Simulation summary

Crystal, Space group, Theory, r²SCAN orientation-averaged coefficient of linear thermal expansion at 300 K [ppm/°C], Average linear thermal expansion coefficient from 300 to 1000 K calculated with r2SCAN [ppm/°C], Average Grüneisen parameter at 300 K (r2SCAN), (∂P/∂T)_V at 300 K (r2SCAN) [MPa/K]
Ca2Pt3O8, R-3m, "r²SCAN, quasi-harmonic to first order", 4.9, 6.2, 0.80, 1.85